orthorhombic LaScO3(100)/tetragonal CuGaSe2(110) heterostructure by r2SCAN+rVV10 with HSE06 band edges → valence band offset (LaScO3 relative to CuGaSe2) -2.56 eV, conduction band offset (LaScO3 relative to CuGaSe2) 1.91 eV
Ga4Sb3As in I-42m, carbon dopant on an antimony site (C_Sb), 4d site at (0, 0.5, 0.25), at the chemical potential limit giving the lowest defect formation energy by r2SCAN+rVV10 with HSE06 band edges → charge-state 0 formation energy (EF at the VB maximum) 2.22 eV, charge-state -1 formation energy (EF at the VB maximum) 2.24 eV